Computed values

| Compound | Space group | Functional | Remark | Result |
|---|---|---|---|---|
| NbOF3 | Aem2, no. 39 | r2SCAN+rVV10 | - | unit cell volume 254.8 Å³; number of atoms in the cell 20 |
| Pb3ZnSnS5 | R3m, no. 160 | hybrid DFT (HSE06) | - | unit cell volume (hexagonal axes) 740.0 Å³; number of atoms in the cell 30; volume per atom 24.67 Å³ |
| Sc17Ti18N36 | C2/m, no. 12 | DFT (r2SCAN) | - | unit cell volume (Z = 2) 1475 Å³ |
| Ba4V2O9 | P63/m | PBE+U | - | unit cell volume (30 atoms) 501.0 Å³ |
| AsP | R3m, no. 160 | r2SCAN+rVV10 | - | unit cell volume (hexagonal axes) 114.5 Å³; number of atoms in the cell 6 |
| ordered Hg0.75Zn0.25S0.25Te0.75 | Amm2, no. 38 | HISS | - | unit cell volume (16 atoms) 489.7 Å³ |
| NbPt3 | Pm-3m | BEEF-vdW | - | unit cell volume 64.70 Å³; number of formula units Z 1; volume per atom 16.18 Å³ |
| ordered Mg0.375Zn0.625O | Pm, no. 6 | MACE-MPA-0 (machine-learned potential) | - | unit cell volume (16 atoms) 196.9 Å³; volume per atom 12.30 Å³ |
| BaSrInGaAl2 | Imm2 | hybrid DFT (HSE06) | - | unit cell volume 683.2 Å³; number of formula units Z 4 |
| Ca2AgGa | Amm2, no. 38 | PET-OMat-S (machine-learned potential) | doubtful: it relaxed to a cell whose proportions differ from the given one's by over 8% | unit cell volume 213.1 Å³; number of formula units Z 2 |
| CaMgIn | P4/nmm, no. 129 | DFT (LDA) | - | unit cell volume (Z = 2) 155.6 Å³ |
| α-N | Pa-3, no. 205 | r2SCAN+D3(BJ) | - | unit cell volume (8 atoms) 157.9 Å³; volume per atom 19.73 Å³ |
| LiBiF4 | I41/a, no. 88 | r2SCAN+D4 | - | unit cell volume (Z = 4) 309.0 Å³ |
| TaSi2 | I4/mmm, no. 139 | DFT-PBEsol | - | unit cell volume (Z = 2) 86.38 Å³; volume per atom 14.40 Å³ |
| CaMg3Zn2Bi4 | C2/m, no. 12 | r2SCAN+rVV10 | - | unit cell volume 548.6 Å³; number of formula units Z 2; volume per atom 27.43 Å³ |
| InNbMoO7 | P-3 | r2SCAN+rVV10 | - | unit cell volume 282.6 Å³; number of formula units Z 2 |